Calculated properties

r²SCAN gives InSc₂Sb (R-3m) a volume of the conventional unit cell (hexagonal axes, 12 atoms) of 307.8 Å³. rVV10 gives Sr3Bi2Se6 (R-3m) a volume of the conventional unit cell (hexagonal axes, Z = 3) of 1011 Å³ and a volume per atom of 30.63 Å³. DFT-LDA gives nickel monoaluminide (R-3m) a volume of the conventional unit cell (hexagonal axes) of 68.19 Å³ and a number of atoms in the cell of 6. r²SCAN gives RhInTe₂ (R-3m) a volume of the conventional unit cell (hexagonal axes) of 358.1 Å³ and a number of atoms in the cell of 12. r2SCAN+D3(BJ) predicts that V₂TiCaO₈ (I-4m2) has a volume of the conventional unit cell (Z = 2) of 281.1 Å³. r²SCAN gives Al₃ZnSc₂ (P6₃/mmc) a volume of the conventional unit cell of 211.0 Å³ and a number of atoms in the cell of 12. DFT-LDA gives NaLiS (F-43m) a volume of the conventional unit cell (12 atoms) of 222.8 Å³. MACE-MPA-0 (machine-learned potential) gives Pr₂NBi (P4/nmm) a volume of the conventional unit cell (Z = 2) of 214.3 Å³ and a volume per atom of 26.78 Å³. GFN1-xTB (tight binding) predicts that In₄PAs₂Sb (Amm2) has a volume of the conventional unit cell of 460.2 Å³ and a number of formula units Z of 2. r²SCAN predicts that V₂CrFeLiCsO₉ (P2₁/m) has a volume of the conventional unit cell (30 atoms) of 438.0 Å³. revPBE+D3(BJ) gives β-caesium lead triiodide a volume of the conventional unit cell (10 atoms) of 485.1 Å³ and a volume per atom of 48.51 Å³. GGA-PBEsol gives Sn₅Si₃ (Amm2) a volume of the conventional unit cell of 459.2 Å³ and a number of formula units Z of 2. PET-OMAD-S (machine-learned potential) gives Si2CGe (R3m) a volume of the conventional unit cell (hexagonal axes, 12 atoms) of 180.3 Å³ and a volume per atom of 15.02 Å³. GAM predicts that Cd₂Cu₂Ba₂S₅ (C2/m) has a volume of the conventional unit cell (22 atoms) of 551.9 Å³ and a volume per atom of 25.09 Å³. MS2 gives tin niobate (C2/c) a volume of the conventional unit cell of 468.0 Å³ and a number of atoms in the cell of 36. GGA-PBEsol gives BiScO₃ (Pnma) a volume of the conventional unit cell (Z = 4) of 257.9 Å³. HISS gives Pt3AuZn2 (P4/mmm) a volume of the conventional unit cell (6 atoms) of 88.97 Å³. GGA-PBEsol predicts that PbGe3C (Imm2) has a volume of the conventional unit cell of 385.5 Å³, a number of formula units Z of 4 and a volume per atom of 19.27 Å³. DFT-LDA predicts that InNiLi₂ (F-43m) has a volume of the conventional unit cell (16 atoms) of 219.9 Å³ and a volume per atom of 13.75 Å³. GGA-PBEsol gives ordered Zr₀.₅Ti₀.₅O₂ (Pmn2₁) a volume of the conventional unit cell (12 atoms) of 225.5 Å³ and a volume per atom of 18.79 Å³. GGA-PBEsol predicts that BST 50/50 (Pm) has a volume of the conventional unit cell (10 atoms) of 123.2 Å³ and a volume per atom of 12.32 Å³. GGA-PBEsol predicts that ZnHgCdTe₃ (Imm2) has a volume of the conventional unit cell (Z = 2) of 383.3 Å³ and a volume per atom of 31.94 Å³. DFT-LDA gives VWS₂Se₂ (P-6m2) (remark: doubtful) a volume of the conventional unit cell of 107.1 Å³ and a number of formula units Z of 1. r²SCAN gives CuSi₂P₃ (Cc) a volume of the conventional unit cell (24 atoms) of 427.9 Å³.